First-principles data

Hf3Al4C6 (R-3m) | r2SCAN | volume of the unit cell (hexagonal axes, Z = 3): 464.5 Å³
Hf4Pd (I4/mmm) | r2SCAN | volume of the unit cell: 206.6 Å³ | number of formula units Z: 2
Cu2TiSe2Te (Imm2) | PET-OMat-S (machine-learned potential) | volume of the unit cell: 285.9 Å³ | number of atoms in the cell: 12
Na2SCl4IBr (I4) | PET-MAD-S 1.6 (machine-learned potential) | volume of the unit cell (Z = 2): 516.0 Å³
Fr2AgMoCl6 (Fm-3m) | r2SCAN+U+rVV10 | volume of the unit cell (Z = 4): 1122 Å³
Ga4As3P (P-43m) | PBE | volume of the unit cell: 183.7 Å³ | number of formula units Z: 1
GeO2 (P1) | MACE-MPA-0 (machine-learned potential) | volume of the unit cell: 242.5 Å³ | number of atoms in the cell: 12 | volume per atom: 20.21 Å³
ordered NiGe0.125Si0.875 (P-1) | r2SCAN | volume of the unit cell (32 atoms): 386.2 Å³ | volume per atom: 12.07 Å³
PtPd2In (P4/mmm) | r2SCAN+SOC | volume of the unit cell: 64.11 Å³ | number of formula units Z: 1 | volume per atom: 16.03 Å³
ZrCuSiAs-type LaZnAsO | HSE06 | volume of the unit cell: 153.1 Å³ | number of atoms in the cell: 8 | volume per atom: 19.14 Å³
SrCd6Zn4 (P-6m2) | HISS | volume of the unit cell: 235.3 Å³ | number of atoms in the cell: 11
MgScPtSi (P6_3mc) | PET-MAD-S 1.6 (machine-learned potential) | volume of the unit cell (Z = 2): 139.7 Å³
Zr2Ir2BiSb (P-4m2) | PBEsol | volume of the unit cell (6 atoms): 127.8 Å³ | volume per atom: 21.30 Å³
YZn3C2 (P6/mmm) | r2SCAN+rVV10 | volume of the unit cell: 76.48 Å³ | number of formula units Z: 1 | volume per atom: 12.75 Å³
Ge3C2 (I-4m2) | PBEsol | volume of the unit cell (20 atoms): 284.6 Å³ | volume per atom: 14.23 Å³
LuPt2B (P6_222) | r2SCAN | volume of the unit cell: 189.7 Å³ | number of formula units Z: 3
Re2AlB2 (Cmmm) | PBEsol | volume of the unit cell (10 atoms): 105.2 Å³ | volume per atom: 10.52 Å³
Pb2AsP (Amm2) | PBEsol | volume of the unit cell: 614.4 Å³ | number of atoms in the cell: 24
Ta2V3B4 (Immm) | r2SCAN | volume of the unit cell: 190.1 Å³ | number of formula units Z: 2
K2O6IBr (R3m) | r2SCAN | volume of the unit cell (hexagonal axes): 520.4 Å³ | number of formula units Z: 3
SiC (silicon carbide) (P-6m2) | PBEsol+D3(BJ) | volume of the unit cell (4 atoms): 43.09 Å³ | volume per atom: 10.77 Å³
Ni6Ga4AlIn (I4/mmm) | optB86b-vdW | volume of the unit cell: 303.3 Å³ | number of formula units Z: 2 | volume per atom: 12.64 Å³
Y3Ag2Al7 (R-3m) | PET-MAD-S 1.6 (machine-learned potential) | volume of the unit cell (hexagonal axes): 698.7 Å³ | number of formula units Z: 3 | volume per atom: 19.41 Å³
RbGd(SO4)2·H2O (P21/c) | r2SCAN | volume of the unit cell: 783.0 Å³ | number of atoms in the cell: 60